Compound	Space group	Theory	Result
ScAl$_3$Ir$_4$	Im$\bar{3}$m	PET-OMAD-S (machine-learned potential)	conventional cell volume 224.4 Å³; number of atoms in the cell 16; volume per atom 14.03 Å³
SrCaInN	P4/nmm	r2SCAN+rVV10	conventional cell volume 185.4 Å³; number of formula units Z 2
SrAuGaN	P4/nmm	DFT (PBEsol)	conventional cell volume (8 atoms) 148.3 Å³
gadolinium indate (GdInO$_3$)	R$\bar{3}$c	DFT (PBEsol)	conventional cell volume (hexagonal axes, Z = 6) 398.9 Å³; volume per atom 13.30 Å³
SrV$_2$O$_4$Se$_2$	P2$_1$	r2SCAN meta-GGA	conventional cell volume 1204 Å³; number of formula units Z 8
K$_3$Li$_2$Au	P4/nmm	r2SCAN meta-GGA	conventional cell volume 549.5 Å³; number of formula units Z 2
PdLiIn$_2$	Fm$\bar{3}$m	HSE06 hybrid DFT	conventional cell volume (16 atoms) 280.7 Å³
RaBi2O6	P-31m	PET-MAD-S 1.6 (machine-learned potential)	conventional cell volume 160.0 Å³; number of formula units Z 1
Li$_2$MnTiO$_4$	P4$_1$22	r2SCAN+U	conventional cell volume (32 atoms) 307.2 Å³
Ni3S4	Fd-3m	r2SCAN meta-GGA	conventional cell volume (56 atoms) 836.6 Å³; volume per atom 14.94 Å³
La$_2$FeAlO$_6$	P4/mmm	DFT-LDA	conventional cell volume 104.7 Å³; number of atoms in the cell 10
SrCaZn2Sn2	P-3m1	r2SCAN meta-GGA	conventional cell volume (6 atoms) 159.4 Å³; volume per atom 26.56 Å³